Computed values

Ag2In2SeS3 (space group C2), N on Se's site, in the growth that favours it most by r2SCAN+rVV10 with HSE06 band edges => formation energy for EF in the middle of the band gap 3.58 eV
IrCuIn2 (space group Amm2) by r2SCAN => lightness in the CIE L*a*b* color space 80, CIELAB a* 3, yellowness (b*) 4, C* 5
Li7NbO6 (space group R3) by r2SCAN => density 3.08 g/cm³, energy relative to competing phases 39 meV atom⁻¹, atomisation energy per atom 4.79 eV atom⁻¹
TiRhZn (space group P4mm) by r2SCAN => volume 15 Å³/atom
MgIn2O4 (space group Pnma) by r2SCAN => ε∞ 4.17, min. optical phonon freq. -113 1/cm, highest zone-centre phonon wavenumber with the longitudinal-optical (LO) correction 702 1/cm
P2/c MgWO4(110)/Fd-3m Lu2Sn2O7(110) interface by r2SCAN+rVV10 with HSE06 band edges => barrier height for holes going from MgWO4 to Lu2Sn2O7 -0.31 eV, barrier height for electrons going from Lu2Sn2O7 to MgWO4 0.05 eV
L12-ordered Ni3Co by LDA (VWN) => calculated bandgap 0.0 eV
SrCuN (space group C2/c) by r2SCAN => bulk modulus 68 GPa
amorphous Si0.409C0.591:H (12 at.% H, 2.365 g/cm3) by r2SCAN+rVV10 (remark: a learned potential made the glass; this method failed its lab check; its conductivities tend to be low) => vibrational thermal conductivity at 600 K in the Allen–Feldman model 1.24 W/(m·K)
Zn3(BO3)2 (space group P-1) by r2SCAN => E_hull 25 meV atom⁻¹, atomisation energy per atom 5.16 eV atom⁻¹, density 4.19 g/cm³
InGa7Sb8 (space group F-43m), T = 300 K by r2SCAN+rVV10 => third-order anharmonic force in classically sampled thermal configurations as a percent of the harmonic force 18, percentage share of four-phonon interactions in the scattering of heat-conducting phonons 17
CsCu2NbTe4 (space group Pna21) by HSE06 => calculated bandgap 1.6 eV
Ba4As2Te (space group I41/amd) by r2SCAN+rVV10 => K/G 2.49, longitudinal elastic wave velocity (vl) 2.77 km/s, transverse acoustic velocity 1.41 km/s, Debye-averaged speed of sound 1.58 km/s, Debye temperature (ΘD) 135 K, κ_min 0.25 W/(m·K)
Rb2(AsF6)F2 (space group C2/m) by r2SCAN => net magnetic moment μ 0.1 μB/atom
TlAmTe2 (space group R-3m) by r2SCAN+rVV10 => electronic density of states at the Fermi level N(EF) 0.67 per eV per atom
4H-SnS2 (space group P63mc), Nb on Sn's site by DD-RSH-CAM => ε(+/0) − Ev 1.25 eV, Ec − ε(+/0) 1.28 eV
amorphous SbS (atomic ratio Sb:S = 40:60) by r2SCAN+rVV10 (remark: a learned potential made the glass) => density 4.03 g/cm³
Hf4MgC2As (space group P-6m2), +0.8% uniaxial strain parallel to [0001] by LDA => DOS near EF (about ±0.2 eV) 0.623 states/eV per atom
MnGaAlSe4 (space group I-4), T = 600 K by r2SCAN+rVV10 => phonon frequency at 50% of cumulative κ_lat (grain size 100 nm) 46 1/cm, phonon frequency at 90% of cumulative κ_lat (grain size 100 nm) 94 1/cm
Sc2RuFeO6 (space group P4/mmm) by r2SCAN => net magnetic moment μ 0.6 μB/atom
C8H12MnN2O4S (space group Pmc21) by r2SCAN+rVV10 => E_hull 146 meV atom⁻¹, atomisation energy per atom 4.66 eV atom⁻¹, density 1.85 g/cm³
CaLaCrTaO6 (space group Pc) by r2SCAN+U => electron effective mass along b 0.93 m_0, effective mass of electrons along the crystallographic a axis 1.1 m_0
Fm-3m NaF(100)/Fm-3m HfO2(111) by r2SCAN+rVV10 => interface separation energy 0.642 J/m2, shortest interatomic distance across the interface 2.11 angstrom, interface dipole potential -2.00 eV
Pb2H2Cl4 (space group P21/c) by rVV10 => bulk modulus 14 GPa
Al2Se2BrCl (space group Cm) by r2SCAN+rVV10 => unsigned quadrupole coupling constant (QCC) of Cl 26.0 MHz, highest zero-field quadrupole resonance frequency of the Cl nuclei 13.0 MHz
Sr2SnPbSi (space group Pm), +1.2% (010) biaxial strain by r2SCAN => a-axis lattice constant 4.224 angstrom, length of lattice vector b 4.732 angstrom, c lattice constant 8.249 angstrom, density 5.509 g/cm³, mean nearest-neighbour (NN) spacing 2.983 angstrom, shortest Pb–neighbor distance in the first coordination shell 2.717 angstrom
La3Rh2Ge7 (space group Cmmm) by r2SCAN => imaginary part of the dielectric constant due to interband transitions at 0.5 eV 59, imaginary part of the dielectric constant due to interband transitions at 0.75 eV 38, imaginary part of the dielectric constant due to interband transitions at 1 eV 31, imaginary part of the dielectric constant due to interband transitions at 1.25 eV 23, imaginary part of the dielectric constant due to interband transitions at 1.5 eV 25, imaginary part of the dielectric constant due to interband transitions at 2 eV 21
MoPt2 (space group I4/mmm) by r2SCAN => E_form -0.3 eV atom⁻¹
amorphous Si-Al-Mg-B-O-N (cation ratio Si:Al:Mg:B = 35:26:23:16, N/(N+O) = 0.47) by r2SCAN+rVV10 (remark: a learned potential made the glass) => average Al Born effective charge Z* 2.69 e, average B Born effective charge Z* 1.97 e, average Mg Born effective charge Z* 2.08 e, average N Born effective charge Z* -2.20 e, average O Born effective charge Z* -1.88 e, average Si Born effective charge Z* 3.10 e
Y5ScAl6 (space group Immm) by r2SCAN => Y-4d N(EF) per eV per Y atom 0.43, Sc-3d N(EF) per eV per Sc atom 0.48, Al-3p N(EF) per eV per Al atom 0.14
La4Pd2Sn5 (space group C2/m) by r2SCAN => elastic constant C44 47.9 GPa, elastic constant C55 38.9 GPa, elastic constant C66 26.4 GPa, elastic constant C15 1.6 GPa, elastic constant C25 1.0 GPa, elastic constant C35 -2.2 GPa
Ta5Ru (space group Cmmm) by PBEsol => DOS near EF (about ±0.2 eV) 0.783 states/eV per atom, G_VRH 75.80 GPa, isotropic Young's modulus in the Voigt–Reuss–Hill (VRH) scheme 204.9 GPa, polycrystalline Poisson's ratio ν (Hill average) 0.351, longitudinal acoustic velocity (polycrystalline average) 4.469 km/s, polycrystalline transverse sound velocity 2.139 km/s